DFT results

Q: What does r2SCAN+U give for dimanganese trioxide (Mn2O3) (Pbcn, orthorhombic)?
A: The conventional cell volume (20 atoms) is 201.0 Å³.

Task: estimate the HSE06 result for KBa3MgSb3 (Pm, monoclinic).
Answer: unit-cell volume 322.7 Å³, number of atoms in the cell 8 and volume per atom 40.34 Å³

Task: estimate the OFR2 result for silver tetracyanoborate (AgBC4N4) (P-43m, cubic).
Answer: unit-cell volume 186.1 Å³, number of atoms in the cell 10 and volume per atom 18.61 Å³

Q: What does PBE give for Al4SiO8 (C2/m)?
A: The conventional cell volume is 254.8 Å³ and the number of atoms in the cell is 26.

Q: What does TPSS give for Ti3PtN (Pm-3m, cubic)?
A: The volume of the unit cell (5 atoms) is 68.24 Å³.

Q: What does r2SCAN+SOC give for Fr2TlInBr6 (Fm-3m, cubic)?
A: The unit cell volume is 1582 Å³ and the number of formula units Z is 4.

Task: estimate the rigid-ion Morse (force field) result for Ba2Zr3O8 (C2/m, monoclinic).
Answer: conventional cell volume 444.8 Å³ and number of atoms in the cell 26

Task: estimate the optB88-vdW result for Rb2ScO6Cl (Fm-3m, cubic).
Answer: unit cell volume 510.7 Å³, number of formula units Z 4 and volume per atom 12.77 Å³

Q: What does r2SCAN+rVV10 give for NaCdP (P6_3mc, hexagonal)?
A: The volume of the unit cell is 120.8 Å³ and the number of formula units Z is 2.

Q: What does HSE06 give for Mo6GeSi2 (P-62m, hexagonal)?
A: The cell volume V is 131.4 Å³ and the number of formula units Z is 1.

Q: What does r2SCAN give for Ti2NbSb (Ama2, orthorhombic)?
A: The cell volume is 286.2 Å³ and the number of formula units Z is 4.

Q: What does PBEsol give for delafossite PdCoO2 (R-3m, rhombohedral)?
A: The volume of the conventional unit cell (hexagonal axes, 12 atoms) is 121.2 Å³ and the volume per atom is 10.10 Å³.

Q: What does r2SCAN+rVV10 give for C8H22N8NiO10 (P-1)?
A: The unit-cell volume (49 atoms) is 387.1 Å³ and the volume per atom is 7.900 Å³.

Q: What does r2SCAN give for InGa2BAs3P (Cm)?
A: The volume of the unit cell is 336.5 Å³, the number of atoms in the cell is 16 and the volume per atom is 21.03 Å³.

Task: estimate the TM result for iridium diboride (IrB2) (Pmmn, orthorhombic).
Answer: volume of the unit cell 56.23 Å³ and number of formula units Z 2

Q: What does r2SCAN give for BeAg2I2Br2 (Fmm2)?
A: The cell volume V is 903.1 Å³, the number of atoms in the cell is 28 and the volume per atom is 32.25 Å³.

Q: What does r2SCAN+rVV10 give for D022 tantalum trialuminide?
A: The unit cell volume is 124.6 Å³ and the number of atoms in the cell is 8.

Q: What does r2SCAN give for Ta3VC4 (Pm-3m, cubic)?
A: The volume of the conventional unit cell is 85.76 Å³, the number of formula units Z is 1 and the volume per atom is 10.72 Å³.

Q: What does PBE+D3(BJ) give for LaYGeI2 (P2/m, monoclinic)?
A: The volume of the conventional unit cell is 340.8 Å³ and the number of formula units Z is 2.

Task: estimate the PET-OMAD-S (machine-learned potential) result for Zr3Al (Pm-3n, cubic).
Answer: cell volume 164.4 Å³ and number of formula units Z 2

Q: What does r2SCAN+SOC give for CaRh3Ga2 (P6/mmm, hexagonal)?
A: The unit-cell volume is 102.6 Å³ and the number of formula units Z is 1.

Task: estimate the r2SCAN+rVV10 result for Rb3CmAt6 (C2, monoclinic).
Answer: unit cell volume 1085 Å³, number of atoms in the cell 20 and volume per atom 54.26 Å³

Task: estimate the PBE result for Ba2PtAuAs2 (P-6m2, hexagonal).
Answer: unit cell volume 163.9 Å³ and number of formula units Z 1

Q: What does RPBE give for CGeSi (P3m1)?
A: The cell volume V is 181.9 Å³ and the number of atoms in the cell is 12.

Task: estimate the r2SCAN result for RbHf5N6 (P-6m2, hexagonal).
Answer: volume of the unit cell 155.6 Å³, number of formula units Z 1 and volume per atom 12.97 Å³

Task: estimate the PET-MAD (a learned potential that was trained on r2SCAN), at its own relaxed structure and not DFT's result for thorium(IV) nitride (Th3N4) (R-3m, rhombohedral).
Answer: unit cell volume (hexagonal axes) 349.4 Å³ and number of atoms in the cell 21

Q: What does PBEsol give for Nb4Au (Fmmm, orthorhombic)?
A: The unit cell volume is 345.1 Å³ and the number of formula units Z is 4.

Q: What does HISS give for NbMo4Pt2Rh (P-4m2, tetragonal)?
A: The unit cell volume (Z = 1) is 123.3 Å³ and the volume per atom is 15.41 Å³.

Task: estimate the LDA result for TiMn2 Laves phase.
Answer: conventional cell volume (12 atoms) 141.9 Å³ and volume per atom 11.83 Å³

Q: What does PET-OMAD-S (machine-learned potential) give for NaCuO (I4/mmm, tetragonal)?
A: The conventional cell volume (24 atoms) is 359.9 Å³.

Q: What does PBEsol give for ZrPtSb (Pnma)?
A: The unit cell volume is 233.0 Å³ and the number of formula units Z is 4.

Q: What does r2SCAN give for D022 VAl3 (I4/mmm)?
A: The unit-cell volume is 115.5 Å³ and the number of formula units Z is 2.